Calculated properties

With r2SCAN+U, we obtain for A-site-ordered perovskite HoCu3Fe4O12 in Im-3 a mean Ho Bader volume of 12.5 Å³, a mean Cu Bader volume of 9.2 Å³, a mean Fe Bader volume of 7.2 Å³ and a mean O Bader volume of 10.9 Å³.
With DFT (r2SCAN), we obtain for rhombohedral Ba6Ca6Mg(CO3)13 in R3 a mean Ba Bader volume of 23.4 Å³, a mean Ca Bader volume of 11.8 Å³, a mean Mg Bader volume of 4.6 Å³, a mean C Bader volume of 3.2 Å³ and a mean O Bader volume of 14.9 Å³.
With DFT (r2SCAN), we obtain for orthorhombic Y2RuPdAl4 in Amm2 a mean Y Bader volume of 16.0 Å³, a mean Ru Bader volume of 34.3 Å³, a mean Pd Bader volume of 31.2 Å³ and a mean Al Bader volume of 13.6 Å³.
With DFT (r2SCAN), we obtain for La3Hg2 in I4/mmm a mean La Bader volume of 29.0 Å³ and a mean Hg Bader volume of 35.0 Å³.
Calculations on Li3CaCuN2 in Imma with DFT (r2SCAN) yield a mean Li Bader volume of 3.4 Å³, a mean Ca Bader volume of 13.9 Å³, a mean Cu Bader volume of 19.2 Å³ and a mean N Bader volume of 22.8 Å³.
Calculations on rhombohedral Y3Ni8Ga in R3m with DFT (r2SCAN) yield a mean Y Bader volume of 14.0 Å³, a mean Ni Bader volume of 14.2 Å³ and a mean Ga Bader volume of 16.1 Å³.
Calculations on monoclinic Cs2GeF4 in P2_1/m with DFT (r2SCAN) yield a mean Cs Bader volume of 37.6 Å³, a mean Ge Bader volume of 25.4 Å³ and a mean F Bader volume of 18.0 Å³.
With r2SCAN+rVV10, we obtain for monoclinic Cs3Ac2NpTe6 in C2/m a mean Cs Bader volume of 41.5 Å³, a mean Ac Bader volume of 27.9 Å³, a mean Np Bader volume of 24.7 Å³ and a mean Te Bader volume of 53.7 Å³.
Calculations on orthorhombic HfFe6Al6 in Immm with DFT (r2SCAN) yield a mean Hf Bader volume of 14.9 Å³, a mean Fe Bader volume of 17.1 Å³ and a mean Al Bader volume of 9.9 Å³.
With r2SCAN+U, we obtain for tetragonal NpMo2O6 in P4_2/mnm a mean Np Bader volume of 15.5 Å³, a mean Mo Bader volume of 11.4 Å³ and a mean O Bader volume of 12.8 Å³.
Calculations on orthorhombic Ti2IrGa in Cmmm with DFT (r2SCAN) yield a mean Ti Bader volume of 10.3 Å³, a mean Ir Bader volume of 22.8 Å³ and a mean Ga Bader volume of 17.1 Å³.
Calculations on FrKSnS3 in C2/m with r2SCAN+rVV10 yield a mean Fr Bader volume of 43.4 Å³, a mean K Bader volume of 22.7 Å³, a mean Sn Bader volume of 18.8 Å³ and a mean S Bader volume of 37.8 Å³.
Calculations on trigonal TeSe2 in P-3m1 with r2SCAN+rVV10 yield a mean Te Bader volume of 22.4 Å³ and a mean Se Bader volume of 30.0 Å³.
Calculations on tetragonal Rh4IrGa5 in P4/mmm with DFT (r2SCAN) yield a mean Rh Bader volume of 16.2 Å³, a mean Ir Bader volume of 18.1 Å³ and a mean Ga Bader volume of 10.6 Å³.
Calculations on trigonal BaTi8S16 in P-3m1 with r2SCAN+rVV10 yield a mean Ba Bader volume of 29.8 Å³, a mean Ti Bader volume of 8.8 Å³ and a mean S Bader volume of 26.2 Å³.
Calculations on tetragonal ordered CaGa0.5Al3.5 in P4mm with DFT (r2SCAN) yield a mean Ca Bader volume of 15.0 Å³, a mean Ga Bader volume of 32.5 Å³ and a mean Al Bader volume of 20.0 Å³.
Calculations on B19 MoIr in Pmma with DFT (r2SCAN) yield a mean Mo Bader volume of 12.6 Å³ and a mean Ir Bader volume of 16.9 Å³.
Calculations on Y4ScSe5 in I4/mmm with DFT (r2SCAN) yield a mean Y Bader volume of 16.0 Å³, a mean Sc Bader volume of 12.5 Å³ and a mean Se Bader volume of 31.2 Å³.
Calculations on orthorhombic Ac3CoO6 in Cmc2_1 with r2SCAN+U yield a mean Co Bader volume of 10.9 Å³, a mean Ac Bader volume of 22.2 Å³ and a mean O Bader volume of 16.1 Å³.
With DFT (r2SCAN), we obtain for tetragonal Sc2CrRh5B2 in P4/mbm a mean Sc Bader volume of 9.9 Å³, a mean Cr Bader volume of 11.1 Å³, a mean Rh Bader volume of 17.5 Å³ and a mean B Bader volume of 7.4 Å³.
Calculations on CsLiNpO3 in Cmcm with r2SCAN+U yield a mean Cs Bader volume of 34.0 Å³, a mean Li Bader volume of 2.9 Å³, a mean Np Bader volume of 17.4 Å³ and a mean O Bader volume of 17.0 Å³.
With r2SCAN+rVV10, we obtain for C12H8Cl2N2O5 in P-1 a mean C Bader volume of 9.3 Å³, a mean H Bader volume of 4.7 Å³, a mean O Bader volume of 15.8 Å³, a mean N Bader volume of 10.6 Å³ and a mean Cl Bader volume of 28.1 Å³.
Calculations on tetragonal ScNi4B4 in P4_2/nmc with DFT (r2SCAN) yield a mean Sc Bader volume of 9.9 Å³, a mean Ni Bader volume of 10.4 Å³ and a mean B Bader volume of 8.2 Å³.
Calculations on orthorhombic Sr3RhZn in Pmmn with DFT (r2SCAN) yield a mean Sr Bader volume of 25.6 Å³, a mean Rh Bader volume of 45.5 Å³ and a mean Zn Bader volume of 42.6 Å³.
Calculations on hexagonal Mg3CuGa3Ge2 in P-62m with DFT (r2SCAN) yield a mean Mg Bader volume of 6.5 Å³, a mean Cu Bader volume of 19.2 Å³, a mean Ga Bader volume of 19.2 Å³ and a mean Ge Bader volume of 30.1 Å³.
Calculations on RbCu3Se2 in P-3m1 with r2SCAN+rVV10 yield a mean Rb Bader volume of 28.2 Å³, a mean Cu Bader volume of 19.4 Å³ and a mean Se Bader volume of 35.1 Å³.
With DFT (r2SCAN), we obtain for tetragonal Ba2Au3Zn4Bi in P-4m2 a mean Ba Bader volume of 26.5 Å³, a mean Au Bader volume of 28.8 Å³, a mean Zn Bader volume of 17.1 Å³ and a mean Bi Bader volume of 30.6 Å³.
With DFT (r2SCAN), we obtain for tetragonal WCr3 in P4/mmm a mean W Bader volume of 17.9 Å³ and a mean Cr Bader volume of 11.8 Å³.
With DFT (r2SCAN), we obtain for CsKThF6 in P-31c a mean Cs Bader volume of 38.4 Å³, a mean K Bader volume of 20.2 Å³, a mean Th Bader volume of 18.9 Å³ and a mean F Bader volume of 19.4 Å³.
With DFT (r2SCAN), we obtain for tetragonal La6MgAg in I4/mmm a mean La Bader volume of 35.2 Å³, a mean Mg Bader volume of 27.3 Å³ and a mean Ag Bader volume of 35.2 Å³.
Calculations on monoclinic Y2Cl3 in C2/m with r2SCAN+rVV10 yield a mean Y Bader volume of 19.5 Å³ and a mean Cl Bader volume of 28.2 Å³.
With DFT (r2SCAN), we obtain for tetragonal Ba3GaO5 in I4/mcm a mean Ba Bader volume of 22.9 Å³, a mean Ga Bader volume of 8.9 Å³ and a mean O Bader volume of 15.4 Å³.